First-principles data

* K4GeO3(NH2)2 (P21/c): r²SCAN mean net atomic charge of K from Bader analysis 0.84 e, mean net atomic charge of Ge from Bader analysis 2.28 e, mean net atomic charge of O from Bader analysis -1.39 e, mean net atomic charge of N from Bader analysis -1.34 e, mean net atomic charge of H from Bader analysis 0.31 e
* intermetallic Ti11Ni4Zn9 (Cmmm): r²SCAN mean net atomic charge of Ti from Bader analysis 1.18 e, mean net atomic charge of Ni from Bader analysis -1.36 e, mean net atomic charge of Zn from Bader analysis -0.84 e
* potassium sodium thallium chloride (KNa2TlCl6) (R3): r2SCAN+rVV10 mean net atomic charge of K from Bader analysis 0.86 e, mean net atomic charge of Na from Bader analysis 0.88 e, mean net atomic charge of Tl from Bader analysis 1.41 e, mean net atomic charge of Cl from Bader analysis -0.67 e
* GeV4Te8 (F-43m): r2SCAN+rVV10 mean net atomic charge of Ge from Bader analysis 0.35 e, mean net atomic charge of V from Bader analysis 1.14 e, mean net atomic charge of Te from Bader analysis -0.61 e